rhombohedral ZrRu5VN7 (R3m, #160) | PBEsol+DMFT | γel 29.02 mJ/(mol K²)